Simulation summary

amorphous ZnSnInOx (Zn:Sn:In = 60:30:10)
functional: r2SCAN+rVV10
remark: a learned potential made the glass
dens.: 6.103 g/cc
elastic modulus: 112.948 GPa
mean cation coordination number: 4.864
mean bond length: 2.040 Å
ΔE_form: -1.656 eV/atom